Calculations on WMo2Te2S4 (P3m1) with r2SCAN+rVV10 yield a reflectance at 450 nm of 44 %, a reflectance at 550 nm of 39 %, a reflectance at 633 nm of 39 % and a reflectance at 650 nm of 39 %.
With r2SCAN, we obtain for the neutral N vacancy (VN) in Mg2GeSiN4 (Pmn2_1, No. 31) (N-rich growth, Wyckoff site 4b at x = 0.24, y = 0.81, z = 0.09) an E_f of 4.0 eV.
With r2SCAN, we obtain for Ga3PtCa3Si2 (P-62m, No. 189) a CIE L* of 79, a CIE a* of -3, a CIELAB yellow-blue coordinate b* of 0.00 and a C* of 3.
Calculations on AlY3C3 (Pmma, No. 51) with r2SCAN+D4 yield a modulus of rigidity (G) of 56 GPa and a Young's modulus of 138 GPa.